First-principles data

orthorhombic ZnAgSb (Aem2) by r²SCAN → 400–700 nm absorption cross section per volume of a sphere in water in the small-particle limit 8.4 μm²/μm³, 700–1350 nm absorption cross section per volume of a sphere in water in the small-particle limit 1.9 μm²/μm³
orthorhombic Sn2PtCs (Cmcm) by r²SCAN → 400–700 nm absorption cross section per volume of a sphere in water in the small-particle limit 19 μm²/μm³, 700–1350 nm absorption cross section per volume of a sphere in water in the small-particle limit 6.0 μm²/μm³
tetragonal Al2AuTi2 (P4/mbm) by r²SCAN → 400–700 nm absorption cross section per volume of a sphere in water in the small-particle limit 14 μm²/μm³, 700–1350 nm absorption cross section per volume of a sphere in water in the small-particle limit 4.5 μm²/μm³
LaZn2 (Fd-3m) by r²SCAN → 400–700 nm absorption cross section per volume of a sphere in water in the small-particle limit 15 μm²/μm³, 700–1350 nm absorption cross section per volume of a sphere in water in the small-particle limit 3.5 μm²/μm³